{"compound": "Li2SrSnSe4", "space_group": "I-42m", "method": "HSE", "unit cell volume [Å³]": 410.1, "number of atoms in the cell": 16}
{"compound": "VO (vanadium oxide)", "space_group": "Pmmn, orthorhombic", "method": "HSE", "unit cell volume [Å³]": 39.40, "number of atoms in the cell": 4, "volume per atom [Å³]": 9.850}
{"compound": "BeCN2H(NH2)", "space_group": "Cc, monoclinic", "method": "GGA-PBE", "unit cell volume (Z = 4) [Å³]": 395.8, "volume per atom [Å³]": 12.37}
{"compound": "COTe", "space_group": "R3m, rhombohedral", "method": "HSE06+D3", "unit cell volume (hexagonal axes) [Å³]": 271.9, "number of formula units Z": 3}
{"compound": "Ti2Ru3Al intermetallic", "space_group": "P4/mmm, tetragonal", "method": "MS2", "unit cell volume [Å³]": 83.64, "number of formula units Z": 1, "volume per atom [Å³]": 13.94}
{"compound": "La7Ta3W4O30", "space_group": "P-1", "method": "HSE", "unit cell volume (Z = 1) [Å³]": 580.4, "volume per atom [Å³]": 13.19}
{"compound": "Ga3B3AsSb5", "space_group": "Cm", "method": "LDA", "unit cell volume [Å³]": 514.0, "number of formula units Z": 2}
{"compound": "CuSn6TeSe", "space_group": "P-6, hexagonal", "method": "r2SCAN+SOC", "unit cell volume (9 atoms) [Å³]": 237.9, "volume per atom [Å³]": 26.43}
{"compound": "Pb2Zn2TeSe3", "space_group": "Fmm2", "method": "LDA", "unit cell volume [Å³]": 937.1, "number of formula units Z": 4}
{"compound": "Sc3Co2Al", "space_group": "P4/mmm", "method": "r²SCAN", "unit cell volume [Å³]": 101.6, "number of atoms in the cell": 6}
{"compound": "RbLiTa2O6 (rubidium lithium tantalum oxide)", "space_group": "Pmm2, orthorhombic", "method": "GGA-PBEsol", "unit cell volume [Å³]": 127.6, "number of atoms in the cell": 10, "volume per atom [Å³]": 12.76}
{"compound": "KCoNiIn9 intermetallic", "space_group": "P-6m2, hexagonal", "method": "GGA-PBEsol", "unit cell volume (12 atoms) [Å³]": 276.4}
{"compound": "Cu3In2GaSe6", "space_group": "C2", "method": "r2SCAN+rVV10", "unit cell volume (48 atoms) [Å³]": 1117}
{"compound": "Ca2Rh3CuGe4 (calcium rhodium copper germanide)", "space_group": "P-4m2, tetragonal", "method": "r²SCAN", "unit cell volume [Å³]": 178.3, "number of atoms in the cell": 10}
{"compound": "LiBH3", "space_group": "C2/m, monoclinic", "method": "r²SCAN", "unit cell volume (Z = 4) [Å³]": 145.0}
{"compound": "SrLi2GeSe4", "space_group": "I-42m, tetragonal", "method": "HSE06+D3", "unit cell volume (Z = 2) [Å³]": 362.6}